First-principles data

Within r2SCAN, rhombohedral Cu3Se2 (space group R32) is found to have a cell volume (hexagonal axes, 15 atoms) of 252.6 Å³. Within PBE, tetragonal K3PtO2 (space group P42/mnm) is found to have a cell volume of 280.5 Å³, a number of formula units Z of 2 and a volume per atom of 23.37 Å³. Within r2SCAN, cubic Be32Se31Cl (space group P-43m) is found to have a cell volume (64 atoms) of 1101 Å³. Within r2SCAN, tetragonal Cs4Ba3Mg10P10 (space group I4/mmm) is found to have a cell volume of 1426 Å³, a number of formula units Z of 2 and a volume per atom of 26.40 Å³. Within r2SCAN+rVV10, monoclinic Na3NpSb2Se6 (space group C2/m) is found to have a cell volume (Z = 2) of 619.4 Å³ and a volume per atom of 25.81 Å³. Mn2Ag15O3 (space group C2/m) was studied in r2SCAN, where its cell volume (Z = 2) equals 628.0 Å³. Within r2SCAN+D4, CaC2-type potassium hyperoxide is found to have a cell volume of 99.54 Å³ and a number of atoms in the cell of 6. Within MS2, Ba4Ag3Si20 clathrate is found to have a cell volume of 1139 Å³ and a number of formula units Z of 2.